Simulation summary

monoclinic Ga₂O₃, nearest-neighbor Li_Ga–Liᵢ pair; PBE0 (remark: the host may rearrange around Li_Ga–Li_i(+2)); complex binding energy ((Li_Ga-Liᵢ)²⁺ from Li_Ga⁺ + Liᵢ⁺, energy cost of separating the pair): 0.42 eV
corundum (Al₂O₃), nearest-neighbor Si_Al–Ti_Al pair; HSE06 (remark: some electrons of Si_Al(-3) may be the host's own); complex binding energy ((Si_Al-Ti_Al)⁴⁻ from Si_Al³⁻ + Ti_Al⁻, energy cost of separating the pair): -0.25 eV
ZnTe (No. 216), nearest-neighbor Cl_Te–Cl_Te pair; HSE06 (remark: the host may rearrange around Cl_Te–Cl_Te(0)); complex binding energy (neutral pair from neutral constituents, energy cost of separating the pair): 1.71 eV
diamond-cubic Ge (No. 227), nearest-neighbor S_Ge–S_Ge pair; HSE06; complex binding energy (EF at the VBM, energy cost of separating the pair): 1.52 eV; complex binding energy (EF at midgap, energy cost of separating the pair): 2.10 eV; complex binding energy (EF at the CBM, energy cost of separating the pair): 1.51 eV; complex binding energy (neutral pair from neutral constituents, energy cost of separating the pair): 1.51 eV
sinoite (Si₂N₂O), nearest-neighbor B_Si–P_Si pair; r2SCAN (remark: some electrons of B_Si–P_Si(-4) may be the host's own; B_Si–P_Si(-4) may not be converged; the host may rearrange around B_Si–P_Si(-4); some electrons of P_Si(-3) may be the host's own); complex binding energy ((B_Si-P_Si)⁴⁻ from B_Si⁻ + P_Si³⁻, energy cost of separating the pair): -1.22 eV
4H-SiC (No. 186), nearest-neighbor P_C–Cᵢ pair; HSE06; complex binding energy (EF at midgap, energy cost of separating the pair): 0.10 eV; complex binding energy (EF at the CBM, energy cost of separating the pair): 1.01 eV
beta-Si₃N₄, nearest-neighbor V_Si–Oᵢ pair; HSE06 (remark: v_Si–O_i(0) can rearrange into a lower defect; v_Si–O_i can rearrange into a lower defect; v_Si can rearrange into a lower defect); complex binding energy (neutral pair from neutral constituents, energy cost of separating the pair): 2.57 eV
m-ZrO₂, nearest-neighbor Ca_Zr–Nb_Zr pair; PBE0; complex binding energy ((Ca_Zr-Nb_Zr)⁻ from Ca_Zr²⁻ + Nb_Zr⁺, energy cost of separating the pair): 0.55 eV; complex binding energy ((Ca_Zr-Nb_Zr)²⁻ from Ca_Zr²⁻ + Nb_Zr⁰, energy cost of separating the pair): 0.12 eV; complex binding energy ((Ca_Zr-Nb_Zr)³⁻ from Ca_Zr²⁻ + Nb_Zr⁻, energy cost of separating the pair): -0.29 eV